{"formula": "Ba2AlNbO6", "sg": "Fm-3m", "case": "+1.2% uniaxial strain along [111]", "xc": "DFT-r2SCAN", "volume per atom [Å³ per atom]": 12.8}
{"formula": "Ta3Pd", "sg": "Pm-3n", "xc": "EAM (force field)", "frequency of the lowest Γ-point optical mode (negative values denote imaginary frequencies) [1/cm]": 74.79}
{"formula": "TaPt2", "sg": "Cmcm", "xc": "DFT-r2SCAN", "superconducting pairing gap [meV]": 0.034, "superconducting London penetration depth [nm]": 54, "coherence length in the superconducting state [nm]": 2500, "renormalized Sommerfeld coefficient γ_0(1 + λ_ep) [mJ/(K² mol of formula units)]": 3.5, "Fermi-level density of states g(E_F) summed over spin [per eV per atom]": 0.35, "plasma energy ħω_p [eV]": 4.4}
{"formula": "orthorhombic Zn₂BeTe₃", "sg": "Cmc2₁", "xc": "PET-OMAD-S+D3(BJ) (machine-learned potential)", "volume per atom [Å³ per atom]": 24.9}
{"formula": "vulcanite CuTe", "sg": "Pmmn", "case": "+4.5% biaxial strain parallel to (001)", "xc": "r2SCAN+D3(BJ)", "frequency of the lowest Γ-point optical mode (negative values denote imaginary frequencies) [1/cm]": 73.94}
{"formula": "orthorhombic GaMg₂PN₄", "sg": "Pmn2₁", "case": "at 600 kelvin", "xc": "DFT-r2SCAN", "lattice component of thermal conductivity (κ_l) [W m⁻¹ K⁻¹]": 18, "isotopically pure lattice thermal conductivity [W m⁻¹ K⁻¹]": 19, "phonon thermal conductivity for a grain size of 100 nm [W m⁻¹ K⁻¹]": 9.9, "phonon thermal diffusivity [mm²/s]": 5.6, "isochoric heat capacity Cv [MJ/(m³ K)]": 3.30, "heat-capacity-weighted anharmonic linewidth (% of frequency)": 1.3}
{"formula": "tetragonal AlGa₂InP₄", "sg": "P-42m", "xc": "DFT-PBEsol", "bulk modulus B_0 [GPa]": 80}
{"formula": "Zr(0001) deposited on Ca-ended CaZrO₃(010) (orthorhombic perovskite structure)", "xc": "r2SCAN+rVV10", "remark": "this method failed its lab check", "interface separation energy [J/m^2]": 1.77, "metal–substrate work of adhesion W_a (not exceeding 2σ_metal) [J/m^2]": 1.77, "Young's contact angle [deg]": 95}